{"compound": "N2SeS2O2", "space_group": "C2/c", "method": "r2SCAN+D3(BJ)", "lowest optical phonon at the zone centre (negative if imaginary) [cm⁻¹]": 29.35}
{"compound": "WRu3Al2", "space_group": "P4/mmm", "system": "+2% biaxial strain in the (100) plane", "method": "PET-OMat-S (machine-learned potential)", "lowest optical phonon at the zone centre (negative if imaginary) [cm⁻¹]": 97.08}
{"compound": "YInSSe", "space_group": "R3m", "method": "MACE-MPA-0 (machine-learned potential)", "lowest optical phonon at the zone centre (negative if imaginary) [cm⁻¹]": 35.88}
{"compound": "dipotassium diselenide (KSe)", "space_group": "P63/mmc", "method": "Hartree-Fock", "lowest optical phonon at the zone centre (negative if imaginary) [cm⁻¹]": 34.87}
{"compound": "ordered Sn0.6Si0.4", "space_group": "I41/amd", "method": "DFT-PBEsol", "lowest optical phonon at the zone centre (negative if imaginary) [cm⁻¹]": 35.32}
{"compound": "ordered Hf0.5Ti0.25Zr0.25N", "space_group": "P2/m", "method": "MACE-MPA-0 (machine-learned potential)", "lowest optical phonon at the zone centre (negative if imaginary) [cm⁻¹]": 85.38}
{"compound": "Sr2PbSnO6", "space_group": "P21/c", "system": "at 4 GPa", "method": "MACE-MPA-0 (machine-learned potential)", "lowest optical phonon at the zone centre (negative if imaginary) [cm⁻¹]": 74.31}
{"compound": "BaPbSeTe", "space_group": "R3m", "method": "PET-MAD-S 1.6 (machine-learned potential)", "lowest optical phonon at the zone centre (negative if imaginary) [cm⁻¹]": 39.50}
{"compound": "ordered SnS0.25Se0.25Te0.5", "space_group": "R-3m", "system": "at 3 GPa", "method": "PET-OMat-S (machine-learned potential)", "lowest optical phonon at the zone centre (negative if imaginary) [cm⁻¹]": 41.34}
{"compound": "Cr3GaC", "space_group": "Cmcm", "method": "MACE-MPA-0 (machine-learned potential)", "lowest optical phonon at the zone centre (negative if imaginary) [cm⁻¹]": 91.85}
{"compound": "ordered CdSn0.5Si0.5As2", "space_group": "I-42m", "system": "+3.6% uniaxial strain along [100], other dimensions held", "method": "DFT-PBEsol", "lowest optical phonon at the zone centre (negative if imaginary) [cm⁻¹]": 46.15}
{"compound": "Ag2ZnPbS4", "space_group": "I-4", "method": "DFT-PBEsol", "lowest optical phonon at the zone centre (negative if imaginary) [cm⁻¹]": 33.90, "mean lattice thermal conductivity at 300 K [W/(m K)]": 1.410, "lattice thermal conductivity across the c axis at 300 K [W/(m K)]": 1.439, "lattice thermal conductivity along the c axis at 300 K [W/(m K)]": 1.354, "mean lattice thermal conductivity at 300 K with a single isotope of each element [W/(m K)]": 1.414}
{"compound": "Zn2Cd2SSe2Te", "space_group": "Amm2", "method": "DFT-PBEsol", "lowest optical phonon at the zone centre (negative if imaginary) [cm⁻¹]": 36.33}
{"compound": "Sr4AgCu3", "space_group": "Pmm2", "method": "MACE-MPA-0 (machine-learned potential)", "lowest optical phonon at the zone centre (negative if imaginary) [cm⁻¹]": 45.96}
{"compound": "LaFe2Ga", "space_group": "P63/mmc", "method": "PET-OMat-S (machine-learned potential)", "lowest optical phonon at the zone centre (negative if imaginary) [cm⁻¹]": 41.81}
{"compound": "ordered Sn0.25Ge1.75C", "space_group": "P3m1", "method": "DFT (r2SCAN)", "lowest optical phonon at the zone centre (negative if imaginary) [cm⁻¹]": 45.31}
{"compound": "ScGa2", "space_group": "P6/mmm", "method": "hybrid DFT (HSE06)", "lowest optical phonon at the zone centre (negative if imaginary) [cm⁻¹]": 47.32}
{"compound": "K2CaH3F", "space_group": "Immm", "system": "-1% biaxial strain in the (001) plane", "method": "DFT (r2SCAN)", "lowest optical phonon at the zone centre (negative if imaginary) [cm⁻¹]": 72.28}
{"compound": "TlInS", "space_group": "Cmcm", "system": "on the lattice of KInS", "method": "DFT-PBEsol", "lowest optical phonon at the zone centre (negative if imaginary) [cm⁻¹]": 14.36}
{"compound": "Be2SnGeP4", "space_group": "I-4", "system": "-1% biaxial strain in the (001) plane", "method": "DFT (r2SCAN)", "lowest optical phonon at the zone centre (negative if imaginary) [cm⁻¹]": 121.0}
{"compound": "MgHg3SeTe3", "space_group": "R3m", "system": "-0.8% biaxial strain in the (0001) plane", "method": "PET-OMat-S (machine-learned potential)", "lowest optical phonon at the zone centre (negative if imaginary) [cm⁻¹]": 17.96}
{"compound": "CaScNi2Ga2", "space_group": "P-3m1", "method": "MACE-MPA-0 (machine-learned potential)", "lowest optical phonon at the zone centre (negative if imaginary) [cm⁻¹]": 91.90}
{"compound": "strontium hexafluoroplumbate (SrPbF6)", "space_group": "R-3", "system": "+6.75% shear strain between [1-100] and [11-20]", "method": "DFT-PBEsol", "lowest optical phonon at the zone centre (negative if imaginary) [cm⁻¹]": 29.51, "mean electronic relative permittivity": 2.064, "long-wavelength refractive index (mean over directions)": 1.437}
{"compound": "BAl4SbAs4", "space_group": "Imm2", "system": "at 6 GPa", "method": "DFT-PBEsol", "lowest optical phonon at the zone centre (negative if imaginary) [cm⁻¹]": 62.04}